First-principles data

Task: estimate the r2SCAN+U+rVV10 result for CoU₂F₁₀·8H₂O (space group P2₁/c, monoclinic).
Answer: hole effective mass along the c axis 27 m₀

Q: What does DFT (r2SCAN) give for MnCu₃LiSe₄ (space group P4̄3m, cubic)?
A: The electronic DOS at the Fermi energy is 0.41 per eV per atom.